Formula	Space group	System	Method	Remark	Result
Co2Na4Rb2O5	P42/mnm	-	HSE	-	calculated least direct gap 3.22 eV
NpNa2Rb3O6	C2/m	-	r²SCAN	-	energy above hull 30 meV/atom; cohesive energy 4.33 eV/atom; density 5.23 g/cm³; formation energy with spin-orbit coupling -2.210 eV/atom
LaSc2Pt4Al	R-3m	-	r²SCAN	-	permittivity at 633 nm (ε1) -13; permittivity at 633 nm (ε2) 23
Pt(111)/Nb2O5(100) stack	-	-	r²SCAN+rVV10	this method failed a lab check: a work of adhesion's change between two substrates	work of separation 0.870 J/m²; work of adhesion (at most twice the metal's surface energy) 0.874 J/m²; contact angle 126 degrees
GaZn4	R-3m	-	r²SCAN	-	resistivity times mean free path along worst axis 9.00 ×10⁻¹⁶ Ω m²
interface of Ga0.9375Al0.0625Sb with In0.4375Ga0.5625P0.3125Sb0.6875, strained to GaSb (001)	-	-	HSE06 with spin–orbit coupling	-	hole barrier from the first layer into the second 0.084 eV; calculated first layer's gap 0.640 eV
ZnRh6Ni5	Immm	-	r²SCAN	-	energy of formation -0.01 eV/atom
Ga5InRh6	Cmmm	-	r²SCAN	-	states at the Fermi level per eV per atom of its element (Rh 4d) 0.48; states at the Fermi level per eV per atom of its element (In 5s) 0.036; states at the Fermi level per eV per atom of its element (In 5p) 0.16; states at the Fermi level per eV per atom of its element (Ga 4s) 0.047; states at the Fermi level per eV per atom of its element (Ga 4p) 0.18
Ru2CoW	P4/mmm	-	r²SCAN	-	states at the Fermi level per eV per atom of its element (W 5d) 0.26; states at the Fermi level per eV per atom of its element (Co 3d) 1.04; states at the Fermi level per eV per atom of its element (Ru 4d) 0.75
C21H15F2NO	P21	-	r²SCAN+rVV10 shifted to the HSE06 gap	-	onset of direct absorption at 1 per μm 3.97 eV; calculated onset above band gap 0.04 eV; onset of direct absorption at 10 per μm 4.10 eV; direct absorption at 589 nm 0.00 per μm; efficiency of an ideal solar cell 0.5 μm thick by direct absorption 0.0 %
molybdic oxide	Pc	T = 300 K	r²SCAN	-	lattice thermal conductivity (a) 4.0 W/(m K); lattice thermal conductivity (b) 5.2 W/(m K); lattice thermal conductivity (c) 4.8 W/(m K)
SrZr4(PO4)6	R-3	interstitial Zr	r²SCAN with HSE06 band edges	further charges may be stable	zero phonon line (hole capture at charge +2) 3.57 eV; relaxation energy (hole capture at charge +2) 1.05 eV; emission peak if radiative (hole capture at charge +2) 2.52 eV; emission width at 300 K (hole capture at charge +2) 0.70 eV
amorphous In20Ge25As6Se49 (at.%)	-	-	r²SCAN+rVV10	a learned potential made the glass; this method failed its lab check; its conductivities tend to be low	Allen-Feldman thermal conductivity (600 K) 0.211 W/(m K)
CrCa2N3	P-1	-	r²SCAN with spin–orbit coupling	The undoped crystal's own electrons and holes change the coefficient by 10 μV/K or more up to 10¹⁹ per cm³ at 900 K, and the second set's often at heavier doping and lower temperature too. Those values, of which some even have their sign reversed, hang on the gap, and on giving electrons and holes the same relaxation time. r2SCAN usually makes a gap too narrow. HSE06 gives these bands a gap of 2.04 eV	undoped conductivity over relaxation time (600 K) 0.00067 ×10¹⁸ per Ω m s; undoped conductivity over relaxation time (900 K) 0.028 ×10¹⁸ per Ω m s
IrBaK2O5	Immm	-	GGA-PBEsol	-	density of states within about 0.2 eV of the Fermi level 0.705 states/eV per atom
PtCo2MnN	P4/mmm	-	r²SCAN	-	states at the Fermi level per eV per atom of its element (Mn 3d) 0.28; states at the Fermi level per eV per atom of its element (Co 3d) 0.85; states at the Fermi level per eV per atom of its element (Pt 5d) 0.28; states at the Fermi level per eV per atom of its element (N 2p) 0.18
Sn2Gd	Cmcm	119Sn Mössbauer spectrum	r²SCAN	-	mean isomer shift against CaSnO3 or SnO2 2.17 mm/s
SrPdAuSn2	P4/nmm	119Sn Mössbauer spectrum	r²SCAN	-	mean isomer shift against CaSnO3 or SnO2 1.90 mm/s
AuPt2Si4	R-3m	-	r²SCAN	-	absorption of a small sphere in water (400 to 700 nm) 19 μm²/μm³; absorption of a small sphere in water (700 to 1350 nm) 5.6 μm²/μm³
W3Ta13	Amm2	-	r²SCAN	-	permittivity at 633 nm (ε1) -0.31; permittivity at 633 nm (ε2) 12
CrP2O8	C2/c	-	r²SCAN	-	mean Bader basin volume (Cr) 6.7 Å³; mean Bader basin volume (P) 2.8 Å³; mean Bader basin volume (O) 15.0 Å³
BiRuAs	P21/c	-	r²SCAN	-	colour CIELAB (L*) 75; colour CIELAB (a*) 1; colour CIELAB (b*) -1; colour CIELAB (C*) 2
Ca6CoC2N7	P21212	T = 300 K	r²SCAN	-	isochoric heat capacity 2.16 MJ/(m³ K)
RhFe3Zr4	Pmmm	-	r²SCAN	-	volume 16.8 Å³/atom